Simulation summary

formula & symmetry & theory & result \\
\hline
γ-Li$_{3}$PO$_{4}$ (100)/trigonal barium zincate (0001) & - & r²SCAN+rVV10 with HSE06 band edges & ΔE$_{v}$ (Li$_{3}$PO$_{4}$ relative to BaZnO$_{2}$) -1.68 eV; ΔE$_{c}$ (Li$_{3}$PO$_{4}$ relative to BaZnO$_{2}$) 2.31 eV \\
Li8Bi2Po & Immm & DFT-HSE06 & theoretical smallest direct gap 1.12 eV; theoretical band gap including spin-orbit coupling 0.54 eV; theoretical direct band gap with SOC 0.61 eV \\